Q: What does r2SCAN+rVV10 give for KLi2NpI6 (R3)?
A: The saturation magnetisation μ_0M_s is 0.12 T.

Task: estimate the r2SCAN meta-GGA result for Lu (P6_3/mmc, #194).
Answer: saturation magnetisation μ_0M_s 0.23 T and degree of spin polarisation at the Fermi energy -10 %